Compound & Symmetry & Method & Cell volume per atom [Å3/atom] \\
\hline
Mo2AsN & P-6m2 & r²SCAN & 12.9 \\